First-principles data

TlBO2 in #76 / r2SCAN shifted to the HSE06 gap / refractive index at 589 nm (across c) 2.01 / refractive index at 589 nm (along c) 2.09
CaMg7Si8O24 in #1 / DFT-r2SCAN / formation energy -3.09 eV/atom
Bi_Si substitutional impurity at the NiSi(101)∥Si(111) interface, incorporated dose: 1.95x10^14 at/cm2 / DFT-HSE06 (remark: an idealized interface; the same calculation in r2SCAN failed its lab check) / electron barrier 0.55 eV / hole barrier 0.61 eV
C19H31ClN2O in #1 / r2SCAN+rVV10 / electron mass (along [111]) 7.4 m_e / electron mass (at 12° from [1−10]) 21 m_e / electron mass (at 14° from [11−1]) 45 m_e
intermetallic PdPtCu4 in #216 / DFT-r2SCAN / mean Bader charge (Pd) -0.12 e / mean Bader charge (Pt) -0.50 e / mean Bader charge (Cu) 0.15 e
CaSnS2 (calcium tin sulfide) in #123 / DFT (LDA) (remark: doubtful) / energy relative to the P21/m structure -21.58 meV/atom
a-(SiO2)0.615(B2O3)0.192(Al2O3)0.09(SrO)0.103 / r2SCAN+rVV10 (remark: a learned potential made the glass) / density 2.448 g/cm³ / Young's modulus 57.221 GPa / mean coordination of the cations 3.934 / mean bond length 1.722 Å / formation energy -2.890 eV/atom
intermetallic Sc5Co4Ni in #123 / DFT-r2SCAN / volume 15.5 Å³/atom
intermetallic Sr2Pd2ZnAl in #72 / DFT-r2SCAN / wavelength (dip in reflectance) 410 nm / reflectance (dip in reflectance) 42 %
intermetallic Mg4Al3 in #12 / DFT-r2SCAN / interband ε2 (0.5 eV) 132 / interband ε2 (0.75 eV) 66 / interband ε2 (1 eV) 58 / interband ε2 (1.25 eV) 37 / interband ε2 (1.5 eV) 45 / interband ε2 (2 eV) 22
(01-1)-oriented Pd(AsF6)2 surface in #2, outermost layer F, subsurface F and F, from the bulk band edges / r2SCAN+rVV10 / surface ionization energy 10.09 eV
(11-20)-oriented intermetallic PdNiAuIn2 surface in #156, 6.5 Å slab / HISS (remark: doubtful: it includes the strain energy of another functional's geometry) / surface energy 1.07 J/m2
a-Al40O60 (at.%), Br on the O site, site average, EF = 0 at the valence band edge, reference phases: solid Br2, O2 molecule / DFT-r2SCAN (remark: the same calculation in HSE06 failed its lab check; a learned potential made the glass) / formation energy (charge +1) 3.43 eV / formation energy (charge 0) 7.61 eV / formation energy (charge -1) 11.38 eV
intermetallic SrCoGa5 in #123, Al on the Ga site (12-fold site), 1 of 20 replaced / PET-MAD-S 1.6 (machine-learned potential) / substitution energy 0.23 eV
1T'-MoTe2(001) grown on rhombohedral BaGeF6(11-20) / r2SCAN+rVV10 / shortest distance across 3.01 Å / interface dipole -0.0636 eV
Cd3STe2 in Imm2 / DD-RSH-CAM / calculated band gap 1.43 eV
a-(HfO2)0.743(Ta2O5)0.143(ZrO2)0.114 / r2SCAN+rVV10 (remark: a learned potential made the glass) / harmonic heat capacity (500 K) 0.339 J/(g K) / harmonic heat capacity (600 K) 0.350 J/(g K)
V3O6(AsO4) in #115 / r2SCAN+rVV10 / bulk modulus 68 GPa
Sn6Sb2AsTe3 in C2/m / r2SCAN+rVV10 / mean Bader basin volume (Sn) 24.8 Å³ / mean Bader basin volume (Sb) 32.1 Å³ / mean Bader basin volume (As) 27.3 Å³ / mean Bader basin volume (Te) 35.3 Å³
CaCoP2O7 in #2, 600 K / r2SCAN+U / cubic forces at classical thermal displacements percent of harmonic 19 / four phonon percent of heat carrying phonons scattering 24 / tunnelling percent of conductivity 53
ScAlCO in R-3m / r2SCAN+SOC (remark: The undoped crystal's own electrons and holes change the coefficient by 10 μV/K or more up to 10¹⁸ per cm³ at 600 K and up to 10¹⁹ at 900 K, and the second set's often at heavier doping and lower temperature too. Those values hang on the gap, and on giving electrons and holes the same relaxation time. r2SCAN usually makes a gap too narrow. HSE06 gives these bands a gap of 1.18 eV) / undoped Seebeck coefficient (c, 300 K) -1128 μV/K / undoped Seebeck coefficient (c, 600 K) -672 μV/K / undoped Seebeck coefficient (c, 900 K) -512 μV/K
Bi2TeI in R-3m, holes / HSE06+SOC / Seebeck coefficient at 300 K (doping 1e+18 per cm³) 9 μV/K / Seebeck coefficient at 300 K (doping 1e+19 per cm³) 15 μV/K / Seebeck coefficient at 300 K (doping 1e+20 per cm³) 55 μV/K
Co5As (cobalt arsenide) in #65 / DFT-r2SCAN (remark: doubtful; without LO-TO splitting) / highest zone-center phonon frequency 272 cm-1
C6H5N2NaO6 in #5 / r2SCAN+rVV10 / formation energy -0.46 eV/atom